amorphous Al35Si25Mg22La18 oxide | a learned potential | density 3.557 g/cm³ | number density 75.848 atoms/nm³ | mean coordination of the cations 4.833
CsCuPuTe3 in Cmcm | r2SCAN+rVV10 | volume 34.6 Å³/atom
CsRbSn2O3 in R-3m, biaxially strained by -1.6% in the (10-10) plane | r2SCAN meta-GGA | energy relative to the unstrained cell 2.388 meV/atom | mean in-plane stress, positive in tension -0.980 GPa
Na2LiCoH6 in P-3m1 | RPA@PBEsol (remark: doubtful: it includes the strain energy of another functional's geometry) | energy of formation -0.27 eV/atom
Sn3GeSi6 in R3m | MS0 | hole mass (harmonic mean over directions) 0.169 m_e
Pt2Pd4In in C2/m, (110) surface, 10.7 Å film | HSE06 hybrid DFT (remark: doubtful: it includes the strain energy of another functional's geometry) | surface energy 1.66 J/m2
CoZn7 in Fm-3m | r2SCAN meta-GGA | volume 13.3 Å³/atom
Nb5Zn in P4/mmm | r2SCAN meta-GGA | energy of formation -0.03 eV/atom
La3Nb2P2N4 in I4/mmm | r2SCAN meta-GGA | energy of formation -1.49 eV/atom
Ca2YNbO6 in Pc | r2SCAN meta-GGA | volume 13.0 Å³/atom
Li2Sr2Nb3O10 in I4/mmm | r2SCAN meta-GGA | density 5.03 g/cm³ | energy above competing phases 10 meV/atom | cohesive energy 6.19 eV/atom | states at Fermi level 0.19 per eV per atom
Na3CrH6 in C2/m, biaxially strained by -0.5% in the (001) plane | HSE06 hybrid DFT | net moment 0.30 μB/atom
In2O3 in Pbcn, Sn on In's site | HSE06 hybrid DFT | transition level above valence band (+1/0) 2.46 eV | transition level below conduction band (+1/0) 0.01 eV
Ag3AsSe4 in Pmn21 | r2SCAN meta-GGA | electron-phonon coupling λ with 0.1 holes per atom in r2SCAN 0.60 | logarithmic mean energy of the phonons that couple with 0.1 holes per atom in r2SCAN 7.0 meV | superconducting temperature by anisotropic theory with 0.1 holes per atom in r2SCAN 1.8 K | superconducting temperature with 0.1 holes per atom in r2SCAN 1.6 K
Na2S(111) [Fm-3m]/Sb2Se3(100) [Pnma] heterojunction | r2SCAN+rVV10 with HSE06 band edges | valence offset (film less substrate) 0.06 eV | conduction offset (film less substrate) 2.30 eV
delafossite LaCuO2 in R-3m, Lu substituting for La, 1 in 8 | DFT (PBEsol) | substitution energy 0.15 eV